First-principles data

Task: estimate the r2SCAN result for HfO(ClO2)2 (space group C2/m).
Answer: total spin moment 0.00 μB/formula unit

Q: What does r²SCANh give for CaGeO3 (space group C2/c)?
A: The total spin moment is 0.00 μB/formula unit.